{"compound": "ZrRu5Al4", "space_group": "P4/mmm", "system": "99Ru Mössbauer spectrum", "method": "r2SCAN meta-GGA", "site-averaged isomer shift δIS (rel. to Ru metal) [mm/s]": -0.35}
{"compound": "AgRu4Ti5", "space_group": "P4/mmm, no. 123", "system": "Ru-99 Mossbauer data", "method": "r2SCAN meta-GGA", "site-averaged isomer shift δIS (rel. to Ru metal) [mm/s]": 0.06}
{"compound": "Sc2NbRu3", "space_group": "Cmmm", "system": "99Ru Mössbauer spectrum", "method": "r2SCAN meta-GGA", "site-averaged isomer shift δIS (rel. to Ru metal) [mm/s]": -0.06}
{"compound": "Ru3Y5", "space_group": "C2/m, no. 12", "system": "Ru-99 Mossbauer data", "method": "r2SCAN meta-GGA", "site-averaged isomer shift δIS (rel. to Ru metal) [mm/s]": 0.16}